- Ga7Ge2 (P-31m, trigonal): the RPA on the rivals' mixture (on r2SCAN's orbitals) ΔE_RPA relative to the competing phase mixture 206 meV/atom